Calculated properties

Within r2SCAN, SrGe2 (space group I41/amd, no. 141) is found to have a least Grüneisen parameter of a zone-centre line above 50 cm⁻¹ of 0.93, a highest zone-centre line's Grüneisen parameter of 2.22, a highest zone-centre line's slope with pressure of 11.15 cm⁻¹ per GPa, a highest vibration at Γ, without the longitudinal shift of 232 cm⁻¹, a highest Raman-active line's slope with pressure of 11.15 cm⁻¹ per GPa and a bulk modulus under hydrostatic pressure of 46 GPa.